The hydrogen interstitial in monoclinic YBiO4 (P2/c) (μi fixed by the host's decomposition phases) was studied in r2SCAN with HSE06 band edges, where its formation energy (charge +1, Fermi level at VBM) equals -1.30 eV, its formation energy (charge 0, Fermi level at VBM) equals 0.85 eV and its formation energy (charge -1, Fermi level at VBM) equals 3.78 eV. Within HSE06 hybrid DFT, trigonal Li2LaAgI6 (P-3m1) is found to have a calculated Eg of 4.0 eV.